Computed values

Au2BaSbAs (P21/m) / r2SCAN+rVV10 / energy above the hull (EAH): 0.0 meV per atom / energy of cohesion: 3.81 eV atom⁻¹ / DOS(EF): 0.38 per eV per atom / bare electronic specific heat coefficient γ: 4.45 mJ/(mol K²) / ρ: 9.87 g cm⁻³ / ΔEf with SOC: -0.674 eV atom⁻¹
2H-NbSe2, +4.5% isotropic strain within the (0001) plane / PBEsol+DMFT / γ: 11.628 mJ/(mol K²); vs measured: unstrained NbSe2 (P63/mmc): Sommerfeld coefficient = 20.49 mJ/(mol K²)
Ba2SiSe4 (P21/m) / r2SCAN+rVV10 / CV,m at 50 K: 79.8 J/(mol K) / CV,m at 100 K: 124.6 J/(mol K) / CV,m at 200 K: 154.0 J/(mol K) / CV,m at 298 K: 163.8 J/(mol K) / CV,m at 600 K: 171.5 J/(mol K) / CV,m at 1000 K: 173.6 J/(mol K)
NiTeBr (C2/m) / PBEsol+DMFT / γ: 6.063 mJ/(mol K²)
AlMnFe2 (I4mm) / DFT-r2SCAN / specific heat c at room temperature: 0.487 kJ/(kg K) / Cel: 2.0 J/(mol K)
AlPtBiO6 (P-31c) / DFT-r2SCAN / phonon entropy at 50 K: 8.1 J/(mol K) / phonon entropy at 100 K: 34.2 J/(mol K) / phonon entropy at 200 K: 95.4 J/(mol K) / phonon entropy at 298 K: 153.0 J/(mol K) / phonon entropy at 600 K: 284.4 J/(mol K) / phonon entropy at 1000 K: 392.4 J/(mol K)
NbV2CN2 (Imm2) / PBEsol+DMFT / γ: 4.308 mJ/(mol K²)
ordered Cs0.2K0.8I (Immm) / r2SCAN+rVV10 / phonon entropy at 50 K: 28.2 J/(mol K) / phonon entropy at 100 K: 56.2 J/(mol K) / phonon entropy at 200 K: 89.0 J/(mol K) / phonon entropy at 298 K: 108.4 J/(mol K) / phonon entropy at 600 K: 143.2 J/(mol K) / phonon entropy at 1000 K: 168.6 J/(mol K)
YMg3Ni8 (R3m) / DFT-r2SCAN / energy above the hull (EAH): 15 meV per atom / energy of cohesion: 4.11 eV atom⁻¹ / DOS(EF): 1.01 per eV per atom / bare electronic specific heat coefficient γ: 28.4 mJ/(mol K²) / ρ: 6.52 g cm⁻³
Bi2CdK4 (R-3m) / DFT-PBEsol / entropy at 298.15 K: 372.96 J/(mol K)
Sn2AuCa8 (C2/m) / DFT-r2SCAN / energy above the hull (EAH): 50 meV per atom / energy of cohesion: 2.97 eV atom⁻¹ / DOS(EF): 0.40 per eV per atom / bare electronic specific heat coefficient γ: 10.2 mJ/(mol K²) / ρ: 3.56 g cm⁻³ / ΔEf with SOC: -0.555 eV atom⁻¹
Al4Ni2GdCa (Amm2) / DFT-r2SCAN / energy above the hull (EAH): 5 meV per atom / energy of cohesion: 4.29 eV atom⁻¹ / DOS(EF): 0.48 per eV per atom / bare electronic specific heat coefficient γ: 9.12 mJ/(mol K²) / ρ: 4.81 g cm⁻³
V3NbTi4Si4 (I-42m) / PBEsol+DMFT / γ: 23.92 mJ/(mol K²)
Zr3NiIr2Zn3 (P-62m) / DFT-r2SCAN / energy above the hull (EAH): 39 meV per atom / energy of cohesion: 5.14 eV atom⁻¹ / DOS(EF): 0.66 per eV per atom / bare electronic specific heat coefficient γ: 13.95 mJ/(mol K²) / ρ: 10.2 g cm⁻³ / ΔEf with SOC: -0.650 eV atom⁻¹
ZnPd8Sr3 (R3m) / DFT-r2SCAN / energy above the hull (EAH): 90 meV per atom / energy of cohesion: 3.83 eV atom⁻¹ / DOS(EF): 0.66 per eV per atom / bare electronic specific heat coefficient γ: 18.6 mJ/(mol K²) / ρ: 8.42 g cm⁻³
Ni3MnS4 (P-43m) / PBEsol+DMFT / γ: 9.664 mJ/(mol K²)